Computed values

We ran r2SCAN on MnCoZnAs (I41/amd) and found that its unit cell volume (Z = 8) is 461.1 Å³.
We ran PBE on Co3Al3Si4 (Im-3m) and found that its unit cell volume (Z = 4) is 532.0 Å³.
We ran PBE on ErPt2Si (R-3m) and found that its volume of the conventional unit cell (hexagonal axes, 36 atoms) is 628.2 Å³.
We ran PBEsol on Cs2AgAlF6 (Fm-3m) and found that its unit cell volume is 646.3 Å³, its number of atoms in the cell is 40 and its volume per atom is 16.16 Å³.
When LuIn2Sn (P4/mmm) is calculated with r2SCAN, the conventional cell volume is 96.96 Å³ and the number of formula units Z is 1.
When IrCuAl2 (Fm-3m) is calculated with SCAN, the volume of the conventional unit cell is 207.9 Å³ and the number of atoms in the cell is 16.
When Mg2CdZn2Se5 (I-4m2) is calculated with r2SCAN, the unit-cell volume (20 atoms) is 506.0 Å³.
We ran r²SCANh on GaAl4Cr2V5O18 (P-1) and found that its cell volume is 564.6 Å³ and its number of formula units Z is 2.